r2SCAN meta-GGA run on Ni₂LaSbN [Cmcm] finished: formation energy = -0.72 eV per atom
r2SCAN+rVV10 run on PdSrBa₃ [Pmn2₁] finished: magnetisation = 0.014 T, spin polarisation at Fermi level = -12 %
r2SCAN meta-GGA run on BiInRb₂I₆ [R3̄] (remark: without LO-TO splitting) finished: highest zone-center phonon frequency = 110 cm⁻¹
DFT (PBEsol) run on Be₄Hg₃S₃Te₄ [R3m] finished: formation energy = -0.27 eV per atom
r2SCAN + SOC run on InAgSe₂ [R3m] (remark: The undoped crystal's own electrons and holes change the coefficient by 10 μV/K or more up to 10²⁰ per cm³ at 300 K, up to 10²¹ at 600 K and up to 10²¹ at 900 K, and the second set's often at heavier doping and lower temperature too. Those values, of which some even have their sign reversed, hang on the overlap, and on giving electrons and holes the same relaxation time. r2SCAN can close a real gap. HSE06 gives these bands no gap) finished: undoped Seebeck coefficient (300 K) = -32 μV/K, undoped Seebeck coefficient (600 K) = -25 μV/K, undoped Seebeck coefficient (900 K) = -17 μV/K
HSE06 + SOC run on ScNbSi2O8 [I-4m2], holes finished: Seebeck coefficient at 600 K (doping 1e+18 per cm³) = 739 μV/K, Seebeck coefficient at 600 K (doping 1e+19 per cm³) = 541 μV/K, Seebeck coefficient at 600 K (doping 1e+20 per cm³) = 346 μV/K, Seebeck coefficient at 600 K (doping 1e+21 per cm³) = 173 μV/K
LDA against the same mixture relaxed again run on CrBeO₃ [Pmn2₁], compare: mixture finished: energy in LDA above the mixture of its competing phases = 32 meV per atom
HSE06 hybrid DFT run on C₈H₇NO₃ [Pc] finished: theoretical least direct gap = 4.05 eV, theoretical band gap with spin-orbit coupling = 4.05 eV
r2SCAN + SOC run on InSbSe4 [P2/m], electrons (remark: The undoped crystal's own electrons and holes change the coefficient by 10 μV/K or more up to 10²⁰ per cm³ at 300 K, up to 10²⁰ at 600 K and up to 10²⁰ at 900 K, and the second set's often at heavier doping and lower temperature too. Those values, of which some even have their sign reversed, hang on the overlap, and on giving electrons and holes the same relaxation time. r2SCAN can close a real gap. HSE06 gives these bands a gap of 0.11 eV) finished: Seebeck coefficient at 900 K (doping 1e+18 per cm³) = -7 μV/K, Seebeck coefficient at 900 K (doping 1e+19 per cm³) = -8 μV/K, Seebeck coefficient at 900 K (doping 1e+20 per cm³) = -21 μV/K, Seebeck coefficient at 900 K (doping 1e+21 per cm³) = -66 μV/K
r2SCAN+rVV10 run on Sn₄AuNi₂ [R3̄m] finished: bulk modulus = 106 GPa
DFT (PBEsol) run on ordered Cs₀.₂₅Rb₀.₇₅Te [Pm] finished: theoretical band gap = 0.91 eV
r2SCAN meta-GGA run on MnTiSi [P6̄2m] finished: magnetisation = 0.67 T, spin polarisation at Fermi level = 29 %
r2SCAN meta-GGA run on CuSc₂ [Pnma] finished: bulk modulus = 78 GPa
r2SCAN meta-GGA run on CrO2 [Pnma], (100) surface, ending in O over Cr finished: work function = 6.54 eV
r2SCAN+rVV10 run on C₁₄H₂₈Cu₂O₂₀ [P1̄] finished: mean spins with what they induce (Cu) = 1 μB
HSE06 hybrid DFT run on InSiCN [P3m1] finished: lowest optical phonon at the zone centre (negative if imaginary) = 166.2 cm⁻¹
r2SCAN+rVV10 with HSE06 band edges run on MAX-phase V₂GaC(0001)/SiC(110) (F4̄3m) Schottky contact (remark: this method failed a lab check: a barrier's change between two metals on one substrate) finished: electron barrier = 0.34 eV, hole barrier = 1.88 eV
r2SCAN meta-GGA run on Nb2InB [P63/mmc] finished: interband ε2 (0.5 eV) = 40, interband ε2 (0.75 eV) = 37, interband ε2 (1 eV) = 32, interband ε2 (1.25 eV) = 26, interband ε2 (1.5 eV) = 21, interband ε2 (2 eV) = 17
r2SCAN+U+rVV10 shifted to the HSE06 gap run on FeLiKCl₄ [P2₁] finished: onset of direct absorption at 1 per μm = 4.70 eV, theoretical onset above band gap = 0.81 eV, onset of direct absorption at 10 per μm = 5.13 eV, direct absorption at 589 nm = 0.00 per μm, efficiency of an ideal solar cell 0.5 μm thick by direct absorption = 0.0 %
r2SCAN meta-GGA run on TaEuNaKO₅ [P4/nmm] finished: distance to the next valence band of its spin = 0.00 eV
r2SCAN meta-GGA run on Ca₃P₂O₈ [R3̄], (0001)-oriented surface finished: surface energy = 0.77 J/m²
DFT-LDA run on BaCoCu2 [R-3m] finished: density of states within about 0.2 eV of the Fermi level = 1.278 states/eV per atom, mean Fermi velocity = 1.848 10⁵ m/s, spin polarisation near the Fermi level = -58.36 %, largest spin moment on one atom = 1.159 μB
r2SCAN+rVV10 run on SnAg₂Cu₂ [P4/m] finished: spin polarisation of the current, negative for the minority spin = 0.00 %, root-mean-square Fermi velocity = 10.74 10⁵ m/s, lowest plasma frequency of any direction = 6.95 eV, resistivity times mean free path = 11.2 10⁻¹⁶ Ω m², resistivity times mean free path, along the best axis = 11.2 10⁻¹⁶ Ω m², resistivity times mean free path, along the worst axis = 11.3 10⁻¹⁶ Ω m²
r2SCAN meta-GGA run on VLiRb₂O₄ [Cmc2₁] finished: mean longitudinal polar phonon = 35 meV
r2SCAN+rVV10 run on FeGeOSe [Pca2₁] finished: formation energy = -0.68 eV per atom
r2SCAN with HSE06 band edges run on SrLi₄P₂ [R3̄m], carbon substituting for phosphorus finished: transition level above valence band (+1/0) = 0.34 eV, transition level below conduction band (+1/0) = 1.31 eV, transition level above valence band (0/-1) = 0.97 eV, transition level below conduction band (0/-1) = 0.68 eV
r2SCAN meta-GGA run on Sn₄Ag₄Y₃ [Immm] finished: states at the Fermi level per eV per atom of its element (Y 4d) = 0.40, states at the Fermi level per eV per atom of its element (Ag 4d) = 0.040, states at the Fermi level per eV per atom of its element (Sn 5s) = 0.013, states at the Fermi level per eV per atom of its element (Sn 5p) = 0.18
r2SCAN+rVV10 run on trigonal BaMg₂Sb₂(101̄1) with a cubic ZrC(100) overlayer finished: shortest distance across = 2.15 Å, interface dipole = 1.08 eV
r2SCAN meta-GGA run on C49 TiSi2 [Cmcm] finished: electrons per atom (filled shells, Ti 3d) = 3.2, band centre from the Fermi level (filled shells, Ti 3d) = -2.54 eV, electrons per atom (filled shells, Si 3p) = 2.8, band centre from the Fermi level (filled shells, Si 3p) = -4.58 eV
r2SCAN+rVV10 run on MoTaSe₂Te₂ [P3m1], bromine substituting for tellurium (site 1 of 4), 1/12 substitution (remark: doubtful: it includes the strain energy of another functional's geometry) finished: substitution energy = 0.22 eV
r2SCAN+rVV10 run on AlTe [C2/m], T = 600 K finished: frequency below which heat is carried in 100 nm grains (50%) = 48 cm-1, frequency below which heat is carried in 100 nm grains (90%) = 90 cm-1
r2SCAN+rVV10 run on Bi₂CaBa₂ [P3̄m1] finished: distance to the next valence band = 1.03 eV